With r2SCAN, we obtain for Ni2Pd9Pt (space group P4/mmm) a magnetisation of 0.38 T. Calculations on Zr₃Fe₂Ir (space group P4/mmm) with r2SCAN yield a magnetisation of 0.14 T and a spin polarisation at Fermi level of 5 %. With r2SCAN, we obtain for K₂LiCdF₆ (space group Fm3̄m) a magnetisation of 0.083 T and a spin polarisation at Fermi level of -100 %. With r2SCAN, we obtain for Hf₃Cu₂Zn₇ (space group R3̄m) a magnetisation of 0.13 T and a spin polarisation at Fermi level of -13 %.